Computed values

[r²SCAN+rVV10] Na3AsSe4 (I-43m): energy offset between the first and second valence bands = 0.00 eV
[DFT-r2SCAN] LaNiRhGaSb (P4/nmm, No. 129): ε′(633 nm) = 0.75, ε″(633 nm) = 15
[DFT-r2SCAN] Sc4NiRh3 (P4/mmm): first-neighbor distance r(Sc–Ni) = 2.74 Å, first-neighbor distance r(Sc–Rh) = 2.77 Å
[DFT-r2SCAN] KAgF5 (C2/m, No. 12): shear modulus G = 16.9 GPa, elastic modulus (E) = 42.1 GPa, Poisson's ratio = 0.25, density = 3.90 g cm⁻³, bulk modulus (K) = 21.8 GPa, Ranganathan–Ostoja-Starzewski anisotropy index = 4.1
[HSE06+D3] ScAlO3 perovskite: elastic stiffness coefficient c33 = 431 GPa, elastic stiffness coefficient c44 = 134 GPa, elastic stiffness coefficient c66 = 179 GPa
[r²SCAN with HSE06 band edges] BaPr2Sc2O7 (P42/mnm, No. 136), substitutional La impurity at the Ba site (La_Ba) (remark: further charges may be stable): number of singly occupied orbitals in the +1 charge state = 0.00, number of singly occupied orbitals in the 0 charge state = 1
[r²SCAN+rVV10 with HSE06 band edges] SmRh(100) on CaO(100) (remark: this method failed a lab check: a barrier's change between two metals on one substrate; 4f levels left out): n-type barrier height = 2.02 eV, p-type barrier height = 3.29 eV
[r²SCAN+rVV10] TiMoTe3F (P3m1, No. 156) (remark: without LO-TO splitting): maximum zone-center phonon frequency (no LO-TO splitting) = 376 cm⁻¹